Calculated properties

Formula; Space group; System; Method; avg. m_h* at the HSE06 level [mₑ]
AgOF; P21/c, No. 14; carriers: holes; HSE06 with spin-orbit coupling where it matters, averaged at 300 K, over all directions; 1.58
WAs2Te2; P3m1, No. 156; -; HSE06 with spin-orbit coupling where it matters, averaged at 300 K, over all directions; 0.70
scandium indium telluride ScInTe3; Cmc21, No. 36; -; HSE06 with spin-orbit coupling where it matters, averaged at 300 K; 0.38
Cs2KSb; F-43m; -; HSE06 with spin-orbit coupling where it matters, averaged at 300 K; 0.98